Simulation summary

r2SCAN+rVV10 run on B8 BeS finished: cell volume V (4 atoms) = 49.27 Å³, volume per atom = 12.32 Å³
r2SCAN run on rhombohedral Cu3Mn in R-3m (remark: not the ground state) finished: cell volume V (hexagonal axes, 12 atoms) = 148.8 Å³, volume per atom = 12.40 Å³
r2SCAN+U run on tetragonal Ra2Cu2Cm2Ti2O11 in P4/mmm finished: volume of the unit cell (19 atoms) = 248.5 Å³
PW91 run on cubic Ag3Zn in Pm-3m finished: cell volume V (4 atoms) = 68.44 Å³
r2SCAN run on tetragonal Rh2ZrSn in I4/mmm finished: unit cell volume (8 atoms) = 135.4 Å³
LDA run on triclinic HfSi2GeO8 in P-1 finished: unit cell volume = 109.4 Å³, number of atoms in the cell = 12
r2SCAN run on tetragonal CaCuSe2 in P4/mmm finished: cell volume (4 atoms) = 91.89 Å³, volume per atom = 22.97 Å³
r2SCAN run on monoclinic Ti2BeSi2 in C2/m finished: cell volume V = 266.0 Å³, number of atoms in the cell = 20
PET-MAD-S 1.6+D3(BJ) (machine-learned potential) run on monoclinic As4Se4Br3Cl in Cm finished: cell volume V (24 atoms) = 604.8 Å³
PBE run on Mg2Pb in Fm-3m finished: unit cell volume (Z = 4) = 332.2 Å³
EAM (force field) run on PdNi3 in Pmmm finished: conventional cell volume = 48.15 Å³, number of atoms in the cell = 4, volume per atom = 12.04 Å³
HSE06 run on tetragonal Hg5SSe4 in I4/mmm finished: cell volume V = 461.6 Å³, number of formula units Z = 2
LDA run on trigonal TaMo2S5Se in P3m1 finished: unit cell volume = 158.4 Å³, number of atoms in the cell = 9
PBEsol run on rhombohedral ScCuOS in R-3m finished: volume of the conventional unit cell (hexagonal axes) = 318.7 Å³, number of atoms in the cell = 24
r2SCAN+rVV10 run on RbCoCrTe3 in P21/m finished: cell volume V = 351.7 Å³, number of atoms in the cell = 12
r2SCAN run on monoclinic RbPtPb in C2/m finished: unit-cell volume (Z = 4) = 387.0 Å³
PET-MAD-S 1.6 (machine-learned potential) run on orthorhombic HgBe4SSe4 in Imm2 finished: unit cell volume = 374.5 Å³, number of formula units Z = 2
PBEsol run on tetragonal NiNbO4 in I4_1md finished: unit cell volume = 250.2 Å³, number of atoms in the cell = 24, volume per atom = 10.42 Å³
PBEsol run on cubic BaO in F-43m finished: unit cell volume = 201.2 Å³, number of atoms in the cell = 8, volume per atom = 25.14 Å³
LDA run on orthorhombic TaZrMo2P4 in Pmm2 finished: unit cell volume (8 atoms) = 121.5 Å³, volume per atom = 15.18 Å³
PBEsol run on monoclinic HfTaNbSi6 in P2 finished: unit cell volume (Z = 1) = 133.5 Å³, volume per atom = 14.83 Å³
r2SCAN run on tetragonal NbMo2Al in P4_2/mmc finished: conventional cell volume = 126.7 Å³, number of atoms in the cell = 8
LDA run on α-quartz GeO2 in P3_121 finished: unit cell volume (Z = 3) = 116.5 Å³
r2SCAN run on orthorhombic BaLa3Ga4 in Pmmn finished: cell volume (16 atoms) = 480.5 Å³
HSE06 run on rhombohedral SrAgCuZn in R3m finished: unit cell volume (hexagonal axes, Z = 3) = 280.9 Å³, volume per atom = 23.41 Å³
PBE+D3 run on vacancy-ordered double perovskite Cs2SnCl6 in Fm-3m finished: cell volume V = 1207 Å³, number of formula units Z = 4, volume per atom = 33.54 Å³
vdW-DF-cx run on tetragonal BaMgAsF in P4/nmm finished: volume of the unit cell = 184.5 Å³, number of formula units Z = 2
PET-MAD-S 1.6 (machine-learned potential) run on rhombohedral Ta2Nb3P5 in R-3m finished: unit cell volume (hexagonal axes, 30 atoms) = 492.8 Å³
HSE06 run on rhombohedral KTl3F6 in R3 finished: unit cell volume (hexagonal axes) = 626.4 Å³, number of atoms in the cell = 30
r2SCAN+U run on tetragonal Ra2CrWO6 in I4/mmm finished: cell volume V = 289.6 Å³, number of formula units Z = 2, volume per atom = 14.48 Å³
SevenNet-l3i5 (machine-learned potential) run on hexagonal HfWN2 in P-6m2 (remark: doubtful: it relaxed to a cell whose proportions differ from the given one's by over 8%) finished: cell volume V (4 atoms) = 43.90 Å³, volume per atom = 10.98 Å³
PET-OMAD-S (machine-learned potential) run on cubic MgCu2Cd in Fm-3m finished: unit-cell volume (16 atoms) = 241.3 Å³